DFT results

Q: What does HSE12s give for PdV2 (Fmmm)?
A: The unit cell volume (Z = 4) is 161.9 Å³.

Task: estimate the DFT (LDA) result for δ-HfN.
Answer: unit cell volume (8 atoms) 88.96 Å³

Task: estimate the r2SCAN+rVV10 result for ZrNaRbS3 (C2/c).
Answer: volume of the unit cell 644.4 Å³ and number of formula units Z 4

Task: estimate the PBE+D4+SOC result for AlGaIn2S6 (R3).
Answer: unit cell volume (hexagonal axes) 591.9 Å³ and number of atoms in the cell 30

Q: What does PET-OMat-S (machine-learned potential) give for Cu6AgRh (Pmm2)?
A: The conventional cell volume is 103.7 Å³ and the number of formula units Z is 1.

Task: estimate the PET-OMat-S (machine-learned potential) result for Al2PtRh (P4/mmm).
Answer: volume of the conventional unit cell 56.47 Å³ and number of formula units Z 1

Q: What does AM05 give for PbKSb (P63mc)?
A: The volume of the unit cell is 227.2 Å³ and the number of formula units Z is 2.

Task: estimate the r2SCAN+U result for PdNiNa2F6 (Pc).
Answer: volume of the unit cell (20 atoms) 253.2 Å³

Q: What does DFT (r2SCAN) give for Ta3AlC2 (P63/mmc)?
A: The volume of the unit cell is 158.4 Å³ and the number of atoms in the cell is 12.

Task: estimate the r2SCAN+rVV10 result for Hg3S2 (C2/m).
Answer: unit-cell volume (10 atoms) 251.8 Å³

Task: estimate the DFT (LDA) result for Zn2In3MnS8 (R-3m) (remark: doubtful).
Answer: unit cell volume (hexagonal axes) 815.2 Å³, number of atoms in the cell 42 and volume per atom 19.41 Å³

Q: What does PET-MAD-S 1.6 (machine-learned potential) give for BiLa4Sb (I4mm)?
A: The volume of the unit cell (Z = 2) is 401.4 Å³.

Task: estimate the DFT (PBEsol) result for InCuTe2 (R-3m).
Answer: volume of the conventional unit cell (hexagonal axes, Z = 3) 287.3 Å³ and volume per atom 23.94 Å³

Q: What does DFT (PBE) give for LaH3 (Fm-3m)?
A: The unit cell volume is 173.4 Å³ and the number of formula units Z is 4.

Task: estimate the DFT (PBE) result for Ti2SnSr3O9 (Cmmm).
Answer: volume of the conventional unit cell (30 atoms) 387.7 Å³

Task: estimate the DFT (r2SCAN) result for Ru4ZrHf5 (P4/mmm).
Answer: conventional cell volume (10 atoms) 179.4 Å³

Task: estimate the DFT (r2SCAN) result for NiBi2O6 (P42/mnm).
Answer: unit cell volume (Z = 2) 225.7 Å³ and volume per atom 12.54 Å³

Task: estimate the r2SCAN+rVV10 result for Rb3NbPo4 (I-43m).
Answer: cell volume V 699.7 Å³ and number of atoms in the cell 16

Q: What does DFT (r2SCAN) give for Al8Fe5 (I4/mmm)?
A: The conventional cell volume is 360.4 Å³ and the number of formula units Z is 2.

Task: estimate the PET-OMat-S (machine-learned potential) result for ZrTi2InC (P4/mmm).
Answer: volume of the conventional unit cell 83.17 Å³ and number of atoms in the cell 5

Q: What does Stillinger-Weber (force field) give for Hg2Cd3Se3S2 (Cm)?
A: The cell volume is 533.1 Å³ and the number of formula units Z is 2.

Q: What does r2SCAN+U+rVV10 give for NiCa2O3Cl (P4/nmm)?
A: The unit-cell volume (14 atoms) is 190.7 Å³.

Q: What does PET-OMat-S+D3(BJ) (machine-learned potential) give for Zn2HgMgTe4 (P3m1)?
A: The cell volume is 248.7 Å³ and the number of formula units Z is 1.

Task: estimate the DFT (PBEsol) result for Ac2InGe2 (P4/mbm).
Answer: volume of the unit cell (Z = 2) 281.2 Å³